Computed values

formula & space group & case & theory & average volume per atom [Å³/atom] \\
\hline
Au2O & Pn-3m & no spin & r2SCAN+rVV10 & 17.3 \\
Ti$_{2}$Pt$_{2}$GeSi & R3m, No. 160 & - & PET-OMat-S (machine-learned potential) & 17.5 \\
Sn$_{5}$C$_{3}$Si$_{2}$ & Imm2, No. 44 & - & DFT (r2SCAN) & 20.6 \\
orthorhombic Y$_{2}$TiO$_{5}$ & Pnma, No. 62 & - & DFT (PBEsol) & 13.2 \\